VNiSe<sub>4</sub> [Cm, #8] | r²SCAN with spin–orbit coupling | μ₀M_spin: 0.13 T
CaBi2GaO6 [R3] | r²SCAN with spin–orbit coupling | μ₀M_spin: 0.08 T